Computed values

Q: What does PBE give for a substitutional Al impurity at the Zn site (Al(Zn)) in Mg4ZnO5 (R-3m, rhombohedral) (1 in 4)?
A: The substitution energy is -0.95 eV.

Task: estimate the rSCAN result for a sheet of Bi2Te3 (two layers, turned 180°, Te over Te).
Answer: electron affinity 4.28 eV